DFT results

antifluorite K<sub>2</sub>Te / HSE06 / magnetic moment per atom 0.00 μB per atom
Al (100) [Fm-3m]/MgSiAs<sub>2</sub> (110) [I-42d], fit 3 / r²SCAN+rVV10 (remark: this method failed a lab check: work of separation) / interface separation energy 1.10 J m-2